Simulation summary

[PBEsol] Sc2Au3In (P-3m1): volume of the conventional unit cell = 226.1 Å³, number of atoms in the cell = 12
[r2SCAN] hcp iridium (P63/mmc): volume of the conventional unit cell = 28.72 Å³, number of atoms in the cell = 2
[PBE] Sn4S3O5 (P1): volume of the conventional unit cell = 197.5 Å³, number of atoms in the cell = 12
[rVV10] beta-K3AlF6 (I4/m): volume of the conventional unit cell (Z = 10) = 1525 Å³
[r2SCAN] Sr4NiPdCu2 (P-6m2): volume of the conventional unit cell (Z = 1) = 249.4 Å³
[MACE-MPA-0 (machine-learned potential)] tantalum(V) oxide (Ta2O5) (I4/mmm): volume of the conventional unit cell = 265.5 Å³, number of formula units Z = 2
[PET-OMAD-S (machine-learned potential)] wolframite-type magnesium tungsten oxide (P2/c): volume of the conventional unit cell (12 atoms) = 131.6 Å³
[r2SCAN] Ta4Fe4Si7 (I4/mmm): volume of the conventional unit cell = 784.2 Å³, number of formula units Z = 4
[SCAN] rock-salt gallium(III) nitride (Fm-3m): volume of the conventional unit cell (8 atoms) = 74.82 Å³
[PBEsol] Au6Ge5 (C2/m): volume of the conventional unit cell (22 atoms) = 420.7 Å³
[r2SCAN+rVV10] sodium peroxide (Na2O2) (P-62m): volume of the conventional unit cell (12 atoms) = 143.5 Å³
[HSE06+D3] Sc2Si4O11 (P-1): volume of the conventional unit cell = 247.0 Å³, number of atoms in the cell = 17